Calculated properties

| Compound | Space group | System | Functional | Remark | Result |
|---|---|---|---|---|---|
| Sr(PF6)F | No. 2 | electrons in the conduction band | r2SCAN+SOC | - | Seebeck coefficient α for a doping density of 1e+18/cm³ at room temperature -430 uV/K; Seebeck coefficient α for a doping density of 1e+19/cm³ at room temperature -237 uV/K; Seebeck coefficient α for a doping density of 1e+20/cm³ at room temperature -83 uV/K |
| lithium tetraborate (Li2B4O7) | No. 110 | p-type transport | r2SCAN+SOC | The holes are so heavy that they may hop rather than move in bands, which the calculation assumes | Seebeck coefficient α for a doping density of 1e+18/cm³ at room temperature 768 uV/K; Seebeck coefficient α for a doping density of 1e+19/cm³ at room temperature 570 uV/K; Seebeck coefficient α for a doping density of 1e+20/cm³ at room temperature 372 uV/K; Seebeck coefficient α for a doping density of 1e+21/cm³ at room temperature 173 uV/K |